Formula  Space group  System  Functional  Result  experiment
Au$_7$Sn  Fm-3m  -  HSE12s  softest optical mode frequency at q = 0 (negative if unstable) 35.96 1/cm  -
ferroelectric orthorhombic zirconium oxide  -  [001], [010] shear strain component = +3.6%  r2SCAN  softest optical mode frequency at q = 0 (negative if unstable) 115.6 1/cm; ⟨ε$_∞$⟩ 5.041; directionally averaged long-wavelength refractive index 2.245  unstrained ZrO2 (phase not stated): electronic permittivity 4.8 (refractive index squared), refractive index 2.05 (at 525 nm, approximate, for 500-550 nm)
TaPt  Cmcm  biaxially strained by +3% in the (010) plane, cell otherwise fixed  EAM (force field)  softest optical mode frequency at q = 0 (negative if unstable) -35.22 1/cm  -
SbRh3  Pm-3m  -  LDA  softest optical mode frequency at q = 0 (negative if unstable) 124.7 1/cm  -